At the LDA level, a sheet of VSe2H shows a calculated lowest direct band-gap energy E_dir of 1.760 eV.

At the r²SCAN level, Na2PuSe2S in No. 12 shows an electron density-of-states effective mass of 8.4 m_e, a CB effective density of states at 300 K of 6.1e+20 per cm³, an energy separation to the next conduction band of the same spin of 0.00 eV, a separation between Ec↑ and Ec↓ of 1.47 eV, a hole eff. mass of 1.4 m_e and a density of states effective mass of holes of 1.4 m_e.

At the r2SCAN+rVV10 with HSE06 band edges level, antisite Sr on the Zn sublattice (Sr_Zn) in strontium zinc phosphide Sr2ZnP2 in No. 72 (optimal growth conditions for forming the defect) shows a midgap formation energy of 1.58 eV.

According to r²SCAN, intermetallic CaAu12 in No. 139 has a volume-normalised absorption cross-section of a small spherical particle in water over 400–700 nm of 27 μm²/μm³ and a volume-normalised absorption cross-section of a small spherical particle in water over 700–1350 nm of 3.5 μm²/μm³.

According to r2SCAN+rVV10, the sodium europium bromide Na3EuBr6 in No. 146 has an electron density-of-states effective mass of 7.4 m_e, a CB effective density of states at 300 K of 5e+20 per cm³, an energy separation to the next conduction band of the same spin of 4.67 eV, a separation between Ec↑ and Ec↓ of 4.31 eV, a hole eff. mass of 2.2 m_e and a density of states effective mass of holes of 1.5 m_e.

At the r2SCAN + spin-orbit coupling level, electrons in Na3AlH6 in P21/c shows a maximum PF/τ at 600 K with a Seebeck coefficient of at least 100 μV/K in magnitude of 7.4 ×10¹⁰ W/(m K² s) and a maximum PF/τ at 900 K with a Seebeck coefficient of at least 100 μV/K in magnitude of 17 ×10¹⁰ W/(m K² s).

At the HSE level, the calcium gold boride CaAuB in No. 187 (lattice parameters set to CaIrB values) shows a calculated band gap of 0.00 eV.

At the r2SCAN + spin-orbit coupling level, CuSbF6 in No. 225 (remark: The undoped crystal's own electrons and holes change the coefficient by 10 μV/K or more up to 10²¹ per cm³ at 300 K, up to 10²¹ at 600 K and up to 10²¹ at 900 K, and the second set's often at heavier doping and lower temperature too. Those values, of which some even have their sign reversed, hang on the overlap, and on giving electrons and holes the same relaxation time. r2SCAN can close a real gap. HSE06 gives these bands a gap of 0.42 eV) shows an intrinsic conductivity normalised by the relaxation time τ at 300 K of 14 ×10¹⁸ per Ω m s, an intrinsic conductivity normalised by the relaxation time τ at 600 K of 21 ×10¹⁸ per Ω m s and an intrinsic conductivity normalised by the relaxation time τ at 900 K of 29 ×10¹⁸ per Ω m s.